DFT results

Cd3 F8 Tl2 (C2/m, No. 12)
functional: r2SCAN
volume per atom: 19 Å^3/atom